Calculated properties

| Crystal | Space group | System | Functional | Remark | Result |
|---|---|---|---|---|---|
| Sr4Ni3C5 | C2/m | (100) surface, no spin | DFT-r2SCAN | - | work function φ 2.54 eV |
| LaPdCu | P-6m2 | - | DFT-r2SCAN | metallic, and in good metals electrons carry most of the heat | Pugh ratio (K/G) 5.29; longitudinal acoustic velocity 3.61 km/s; shear-wave speed cs 1.40 km/s; Debye velocity 1.59 km/s; TD 170 K; κL,min 0.46 W/m-K |
| YGa2 on InGaAs2(001) | - | - | r2SCAN with HSE06 band edges | this method failed its lab check | electron injection barrier -0.33 eV; hole injection barrier 0.85 eV |
| NbNiAs2 | Pnma | - | DFT-r2SCAN | - | density of electronic states at εF 0.38 per eV per atom |
| BaCa2LaNi | P4/mmm | - | DFT-r2SCAN | - | number of electrons in occupied 5p states per Ba atom 6.0; centre of gravity of the occupied Ba 5p states with respect to the Fermi energy -14.46 eV; number of electrons in occupied 5d states per La atom 2.8; centre of gravity of the occupied La 5d states with respect to the Fermi energy -1.25 eV; number of electrons in occupied 4f states per La atom 0.2; centre of gravity of the occupied La 4f states with respect to the Fermi energy -1.39 eV |
| AcAg2F6 | C2/m | - | DFT-r2SCAN | - | number of electrons in occupied 4d states per Ag atom 9.6; centre of gravity of the occupied Ag 4d states with respect to the Fermi energy -2.25 eV; number of electrons in occupied 6d states per Ac atom 0.8; centre of gravity of the occupied Ac 6d states with respect to the Fermi energy -4.30 eV; number of electrons in occupied 5f states per Ac atom 0.3; centre of gravity of the occupied Ac 5f states with respect to the Fermi energy -3.94 eV |
| (001)-oriented Fe2Pd3Au surface | P4/mmm | top layer Au, then Pd | DFT-r2SCAN | - | work function φ 5.22 eV |
| Ca3Mg4 | I4/mmm | - | DFT-r2SCAN | - | bulk elastic modulus 27 GPa |
| Ti4C2BiSb | P-6m2 | - | DFT-r2SCAN | - | product of resistivity and electron mean free path along the least favourable axis 39.1 ×10⁻¹⁶ Ω m² |
| Pb2CdUO8 | Pmmm | - | DFT-r2SCAN | - | Fröhlich polaron coupling constant αe of conduction-band electrons 1.61; large electron polaron binding energy 86.3 meV; electron large-polaron effective mass 0.934 m0; Fröhlich hole–LO-phonon coupling constant α 2.46; large hole polaron binding energy 138.2 meV; hole large-polaron effective mass 3.317 m0 |
| Ba3Mo2O6N2 | R-3m | - | DFT-r2SCAN | has imaginary modes; without LO-TO splitting | highest optical phonon frequency at Γ 1010 cm⁻¹ |
| hexagonal La2O3 | P-3m1 | N on O's site next to Sr on La's site | DFT-r2SCAN | the host may rearrange around N_O–Sr_La(+1); the host may rearrange around N_O–Sr_La(0) | metastable (1+/0) defect level above the top of the valence band 1.59 eV |
| CaLaFeMoO6 | Pc | - | r2SCAN+U | - | hole effective mass along the b axis 2.5 m0; hole eff. mass (3° from a) 2.8 m0; hole eff. mass (3° from ab-plane normal) 20 m0 |
| Y2Rh5InGe2 | P4/mbm | - | DFT-r2SCAN | - | hyperbolic bandwidth 0.00 eV; mean imaginary dielectric constant ε₂ due to interband transitions at wavelengths of 800 to 2500 nm 34 |
| Mg3ScGaO6 | R3m | - | DFT-HSE06 | - | calculated minimum vertical band gap 4.396 eV; orientationally averaged effective hole mass (harmonic average) 1.264 m0 |
| K4B10O15(OH)4 | C2/c | K vacancy defect, 8f position, fractional coordinates 0.22, 0.39, 0.35, synthesis conditions most favouring the defect | r2SCAN with HSE06 band edges | further charges may be stable | midgap formation energy 0.13 eV |